Computed values

When tetragonal NbFeCo<sub>4</sub>Al<sub>2</sub> (space group P4/mmm, No. 123) is calculated with DFT (r2SCAN), the M<sub>tot</sub> is 0.00 μB per formula unit.
We ran DFT (LDA) on FeNiSe (space group P-3m1) (remark: another spin order may be lower) and found that its magnetic moment is 2.88 μB/formula unit.
When monoclinic Sc<sub>8</sub>SbSi<sub>7</sub>O<sub>28</sub> (space group Cm, No. 8) is calculated with DFT-PBEsol (remark: the magnetic order is undecided), the total magnetic moment is 1.00 μB/formula unit.
When MnPt3 (space group P63/mmc) is calculated with DFT (r2SCAN), the magnetic moment per formula unit is 4.82 μB.
We ran DFT (r2SCAN) on CuAl2-type FeGe<sub>2</sub> and found that its total magnetic moment is 0.00 μB/formula unit.
When monoclinic TiOF<sub>2</sub> (space group P2<sub>1</sub>/c, No. 14) is calculated with r2SCAN+rVV10, the magnetic moment is 0.00 μB per formula unit.
We ran r2SCAN+SOC on tetragonal MnAl<sub>2</sub> (space group P4/mmm, No. 123) (remark: other calculations of this phase find no net moment) and found that its magnetic moment per formula unit is 1.88 μB.
We ran DFT (r2SCAN) on hexagonal BaSi<sub>4</sub>O<sub>9</sub> (space group P-6c2, No. 188) and found that its net magnetic moment is 0.00 μB per formula unit.